| compound | symmetry | theory | remark | result |
|---|---|---|---|---|
| CaCd₂C₃N₆ | C2/m | PBEsol | doubtful: it relaxed to a cell whose proportions differ from the given one's by over 8% | mean electronic relative permittivity 4.181; mean linear thermal expansion coefficient at 300 K 10.02 10⁻⁶/K; mean Grüneisen parameter at 300 K 1.134; heat capacity at constant pressure at 300 K 210.6 J/(mol K); entropy at 298.15 K 242.8 J/(mol K); long-wavelength refractive index (mean over directions) 2.045 |
| Mg₃BeSe₄ | P4̄3m | LDA | - | mean electronic relative permittivity 5.157; mean linear thermal expansion coefficient at 300 K 5.596 10⁻⁶/K; mean Grüneisen parameter at 300 K 0.604; heat capacity at constant pressure at 300 K 178.72 J/(mol K); entropy at 298.15 K 239.60 J/(mol K); long-wavelength refractive index (mean over directions) 2.271 |
| MgBe₃P₂N₆ | P1 | PBEsol | - | mean electronic relative permittivity 4.592; mean linear thermal expansion coefficient at 300 K 4.305 10⁻⁶/K; mean Grüneisen parameter at 300 K 1.005; heat capacity at constant pressure at 300 K 163.0 J/(mol K); entropy at 298.15 K 100.37 J/(mol K); long-wavelength refractive index (mean over directions) 2.143 |
| ordered YTa₀.₅Nb₀.₅O₄ | C2 | PBEsol | - | mean electronic relative permittivity 4.840; mean linear thermal expansion coefficient at 300 K 7.446 10⁻⁶/K; mean Grüneisen parameter at 300 K 1.353; heat capacity at constant pressure at 300 K 115.02 J/(mol K); entropy at 298.15 K 112.92 J/(mol K); long-wavelength refractive index (mean over directions) 2.200 |
| MgGeN2 | I-42d | PBEsol | - | mean electronic relative permittivity 5.101; mean linear thermal expansion coefficient at 300 K 3.881 10⁻⁶/K; mean Grüneisen parameter at 300 K 0.743; heat capacity at constant pressure at 300 K 69.48 J/(mol K); entropy at 298.15 K 58.80 J/(mol K); long-wavelength refractive index (mean over directions) 2.259 |
| Lu₂AsPO₈ | I4̄m2 | PBEsol | - | mean electronic relative permittivity 3.561; mean linear thermal expansion coefficient at 300 K 4.325 10⁻⁶/K; thermal expansion coefficient across the c axis at 300 K 3.788 10⁻⁶/K; thermal expansion coefficient along the c axis at 300 K 5.399 10⁻⁶/K; mean Grüneisen parameter at 300 K 0.780; heat capacity at constant pressure at 300 K 213.0 J/(mol K) |
| KNa7Se4 | P-43m | PBEsol | - | mean electronic relative permittivity 3.916; mean linear thermal expansion coefficient at 300 K 27.01 10⁻⁶/K; mean Grüneisen parameter at 300 K 1.334; heat capacity at constant pressure at 300 K 297.8 J/(mol K); entropy at 298.15 K 461.0 J/(mol K); long-wavelength refractive index (mean over directions) 1.979 |